{"compound": "zincospiroffite (Zn2Te3O8)", "method": "HSE06", "magnetic moment [μB per formula unit]": 0.00}
{"compound": "Ba4Ta2WMoO12", "space_group": "I41/amd", "method": "r2SCAN", "total spin moment [μB per formula unit]": 0.00}
{"compound": "LiMg2TcH6", "space_group": "R-3", "method": "r2SCAN", "magnetic moment [μB/formula unit]": 0.00}
{"compound": "Li3IrGe", "space_group": "R3m", "method": "r2SCAN", "total spin moment [μB per formula unit]": 0.00}
{"compound": "ZrCu4Al8", "space_group": "I4/mmm", "method": "r2SCAN", "magnetic moment [μB per formula unit]": 0.00}
{"compound": "CaFe4Sb12", "space_group": "Im-3", "method": "r2SCAN+D3", "remark": "in its own antiferromagnetic order", "total spin moment [μB per formula unit]": 0.00}
{"compound": "Mg2ScSbO6", "space_group": "R3", "method": "r2SCAN", "magnetic moment [μB per formula unit]": 0.00}
{"compound": "SmFeGe", "space_group": "P4/nmm", "method": "r2SCAN", "remark": "another spin order may be lower", "M_tot per f.u. [μ_B]": 8.45}